First-principles data

compound & space group & functional & refractive index at long wavelengths & electronic permittivity & refractive index at 589 nm & birefringence at long wavelengths & birefringence at 589 nm & Abbe number \\
\hline
C12H12ClCuN4O4S4 & P-1 & r2SCAN+rVV10 shifted to the HSE06 gap & 1.91 & 3.66 & 2.01 & 0.198 & 0.293 & 10 \\